At the r²SCAN level, CaCu3Ru4O12 (Im-3) shows a net moment per formula unit of 5.0 μB.
According to PBE, IrCo₄ (I4/mmm, no. 139) (remark: another spin order may be lower) has a net moment per formula unit of 6.26 μB.
According to r²SCAN, MgBe5SiC4 (R3m) has a net moment per formula unit of 0.00 μB.
At the r²SCAN level, VRuBe₄ (F-43m, no. 216) shows a net moment per formula unit of 0.00 μB.
According to r2SCAN+rVV10, germanium difluoride (GeF₂) (P4₁2₁2, no. 92) has a net moment per formula unit of 0.00 μB.
At the PBEsol level, MgCuO₂ (P-6m2, no. 187) shows a net moment per formula unit of 0.37 μB.
According to PBEsol, AcCuSO₆ (P312, no. 149) (remark: another spin order may be lower) has a net moment per formula unit of 2.00 μB.
At the r²SCAN level, Nb₂Mn₂FeAl (Cmcm, no. 63) shows a net moment per formula unit of 0.00 μB.
According to optPBE-vdW, Fe2Pt7 (P-62m) (remark: another spin order may be lower) has a net moment per formula unit of 8.52 μB.
At the TPSS level, H₄MnO₂Br₂ (C2/m, no. 12) (remark: other calculations of this phase find no net moment) shows a net moment per formula unit of 5.00 μB.
At the HSE06 level, BaPdCl₄ (Cmc2₁, no. 36) shows a net moment per formula unit of 0.00 μB.
At the r2SCAN+rVV10 level, PdTe₄ (P2₁/m, no. 11) shows a net moment per formula unit of 0.00 μB.
According to r2SCAN+rVV10, L12 CoPt₃ has a net moment per formula unit of 2.89 μB.
According to r²SCAN, Bi₄S₃F₆ (I-43d, no. 220) has a net moment per formula unit of 0.00 μB.
At the PBE level, LaNiP (P63/mmc) shows a net moment per formula unit of 0.00 μB.
According to r²SCAN, Al₉Si (P4/m, no. 83) has a net moment per formula unit of 0.00 μB.
According to v2-sregTM, Cu3Au-type CrPt₃ has a net moment per formula unit of 2.74 μB.
According to r2SCAN+rVV10, Pd₆Ge₂Bi (P-62m, no. 189) has a net moment per formula unit of 0.00 μB.
At the r²SCAN level, monoclinic ytterbium oxide shows a net moment per formula unit of 0.00 μB.
According to LDA, VCuI₂F (P2/m, no. 10) (remark: another spin order may be lower) has a net moment per formula unit of 2.97 μB.
According to HSEsol, UCu₂As₂ (P-3m1, no. 164) (remark: other calculations of this phase find no net moment) has a net moment per formula unit of 2.0 μB.
According to r²SCAN, InGa₃VSb₅ (R3m, no. 160) (remark: another spin order may be lower) has a net moment per formula unit of 2.08 μB.
At the PBEsol+SOC level, Ag₂CoAl₃ (P3m1, no. 156) (remark: another spin order may be lower) shows a net moment per formula unit of 0.88 μB.
At the r2SCAN+rVV10 level, Ca5In2Sb6 (Pbam) shows a net moment per formula unit of 0.00 μB.